Calculated properties

We ran PBEsol on ZrTa2Ru6In3 (Cmmm, no. 65) and found that its cell volume is 384.8 Å³, its number of atoms in the cell is 24 and its volume per atom is 16.03 Å³. We ran PBEsol on In7PAs5Sb (R3m, no. 160) and found that its cell volume (hexagonal axes) is 1206 Å³ and its number of formula units Z is 3. When Mn2Zr2CSi2 (I4/mmm, no. 139) is calculated with PBEsol, the cell volume (Z = 2) is 190.3 Å³ and the volume per atom is 13.59 Å³. We ran LDA on Cs2PdAgF6 (Fm-3m, no. 225) and found that its cell volume is 635.2 Å³ and its number of formula units Z is 4. When SrPd2Au (R-3m) is calculated with r2SCAN, the cell volume (hexagonal axes, Z = 9) is 726.1 Å³. We ran GFN1-xTB (tight binding) on MoSSe (P-6m2, no. 187) (remark: doubtful: it relaxed to a cell whose proportions differ from the given one's by over 8%) and found that its cell volume (6 atoms) is 113.9 Å³. When NiMnO2 (R-3m, no. 166) is calculated with r2SCAN+rVV10, the cell volume (hexagonal axes) is 233.8 Å³ and the number of formula units Z is 6. We ran rVV10 on body-centered tetragonal In and found that its cell volume is 56.54 Å³ and its number of atoms in the cell is 2. When ordered AlAs0.25P0.75 (P-43m, no. 215) is calculated with PBEsol, the cell volume (8 atoms) is 168.2 Å³ and the volume per atom is 21.03 Å³. We ran r2SCAN on Fe3Ni13 (P4/mmm, no. 123) and found that its cell volume is 172.2 Å³ and its number of formula units Z is 1. We ran PBEsol on HfTiAsSb (P63mc, no. 186) and found that its cell volume is 162.6 Å³, its number of formula units Z is 2 and its volume per atom is 20.32 Å³. We ran PBE on KLuCl4 (P2/c) and found that its cell volume is 393.2 Å³ and its number of formula units Z is 2. When Mn5ZnO8 (F-43m, no. 216) is calculated with PBEsol, the cell volume is 545.0 Å³ and the number of atoms in the cell is 56. When SrSnHf2O6 (P4/mmm) is calculated with PBEsol, the cell volume is 137.3 Å³ and the number of formula units Z is 1. When YB (R-3m, no. 166) is calculated with r2SCAN+D4, the cell volume (hexagonal axes, Z = 6) is 204.7 Å³. When Se3S5 (P1, no. 1) is calculated with rev-vdW-DF2, the cell volume (8 atoms) is 206.1 Å³ and the volume per atom is 25.77 Å³.